First-principles data

lanthanum vanadate (LaVO₄) [I4₁/a] | r2SCAN, harmonic | ratio of the lowest phonon gap's upper edge to its lower (1 if there is no gap) by r2SCAN: 1.04 | zero-point energy by r2SCAN: 67.9 meV per atom | vibrational entropy at 298 K by r2SCAN: 125.4 J/(mol K)
Sr₂Zn₂Sn₃ [Cmcm] | DFT-r2SCAN | energy above hull: 66 meV/atom | cohesive energy: 2.80 eV/atom | states at Fermi level: 0.27 per eV per atom | unenhanced Sommerfeld coefficient: 4.55 mJ/(mol K²) | density: 5.83 g/cm³ | formation energy with spin-orbit coupling: -0.474 eV/atom
molybdenum diarsenide (MoAs₂) [P2₁] | PBEsol+DMFT | electronic heat capacity coefficient γ: 1.746 mJ/(mol K²)
FeSbS [P2₁/c] | DFT-r2SCAN | vibrational entropy (50 K): 3.6 J/(mol K) | vibrational entropy (100 K): 17.4 J/(mol K) | vibrational entropy (200 K): 48.6 J/(mol K) | vibrational entropy (298 K): 73.2 J/(mol K) | vibrational entropy (600 K): 121.8 J/(mol K) | vibrational entropy (1000 K): 159.3 J/(mol K)
mullite-type Bi₂Fe₄O₉ | r2SCAN+U | vibrational entropy (50 K): 32 J/(mol K) | vibrational entropy (100 K): 94 J/(mol K) | vibrational entropy (200 K): 222 J/(mol K) | vibrational entropy (298 K): 330 J/(mol K) | vibrational entropy (600 K): 558 J/(mol K) | vibrational entropy (1000 K): 741 J/(mol K)
SrMgPd₂Al [I-4m2] | DFT-r2SCAN | energy above hull: 45 meV/atom | cohesive energy: 3.72 eV/atom | states at Fermi level: 0.41 per eV per atom | unenhanced Sommerfeld coefficient: 4.80 mJ/(mol K²) | density: 5.57 g/cm³
Zr₃AlS [Cmcm] | DFT-r2SCAN | energy above hull: 5 meV/atom | cohesive energy: 5.71 eV/atom | states at Fermi level: 0.62 per eV per atom | unenhanced Sommerfeld coefficient: 7.30 mJ/(mol K²) | density: 5.48 g/cm³
TiAuZn₄ [P6/mmm] | DFT-r2SCAN | energy above hull: 30 meV/atom | cohesive energy: 2.55 eV/atom | states at Fermi level: 0.42 per eV per atom | unenhanced Sommerfeld coefficient: 6.00 mJ/(mol K²) | density: 9.36 g/cm³ | formation energy with spin-orbit coupling: -0.227 eV/atom
Cr₄RuPt [F-43m] | DFT-r2SCAN | energy above hull: 281 meV/atom | cohesive energy: 4.20 eV/atom | states at Fermi level: 0.53 per eV per atom | unenhanced Sommerfeld coefficient: 7.50 mJ/(mol K²) | density: 11.37 g/cm³ | formation energy with spin-orbit coupling: 0.122 eV/atom
Ti₂TaAl₅ [Pmmm] | DFT-r2SCAN | lowest optical phonon at the zone centre (negative if imaginary): 145.9 cm⁻¹ | mean linear thermal expansion coefficient at 300 K: 8.762 10⁻⁶/K | mean Grüneisen parameter at 300 K: 1.463 | heat capacity at constant pressure at 300 K: 179.92 J/(mol K) | entropy at 298.15 K: 190.32 J/(mol K)
BaCaN4 [C2] | DFT-r2SCAN | isochoric heat capacity (50 K): 25.8 J/(mol K) | isochoric heat capacity (100 K): 64.8 J/(mol K) | isochoric heat capacity (200 K): 105.6 J/(mol K) | isochoric heat capacity (298 K): 120.0 J/(mol K) | isochoric heat capacity (600 K): 136.2 J/(mol K) | isochoric heat capacity (1000 K): 143.4 J/(mol K)
V₃Sb₂S₆ [P6₃/mcm] | DFT-r2SCAN | vibrational entropy (50 K): 30 J/(mol K) | vibrational entropy (100 K): 87 J/(mol K) | vibrational entropy (200 K): 201 J/(mol K) | vibrational entropy (298 K): 290 J/(mol K) | vibrational entropy (600 K): 469 J/(mol K) | vibrational entropy (1000 K): 606 J/(mol K)
Li₂Tl [Cmcm] | r2SCAN, harmonic | ratio of the lowest phonon gap's upper edge to its lower (1 if there is no gap) by r2SCAN: 1.32 | zero-point energy by r2SCAN: 36.4 meV per atom | vibrational entropy at 298 K by r2SCAN: 103.2 J/(mol K)
HfPt₉In₂ [P4/mmm] | DFT-r2SCAN | energy above hull: 0.0 meV/atom | cohesive energy: 5.89 eV/atom | states at Fermi level: 0.58 per eV per atom | unenhanced Sommerfeld coefficient: 16.4 mJ/(mol K²) | density: 18.56 g/cm³ | formation energy with spin-orbit coupling: -0.671 eV/atom
omega-Fe [P6/mmm] | PBEsol+DMFT | electronic heat capacity coefficient γ: 25.82 mJ/(mol K²) [experiment: Fe (α, Im-3m): Sommerfeld coefficient = 5.02 mJ/(mol K²) (low-temperature heat capacity)]
Sc4CoNi2Rh [R-3m] | DFT-r2SCAN | energy above hull: 19 meV/atom | cohesive energy: 5.01 eV/atom | states at Fermi level: 0.62 per eV per atom | unenhanced Sommerfeld coefficient: 11.68 mJ/(mol K²) | density: 5.96 g/cm³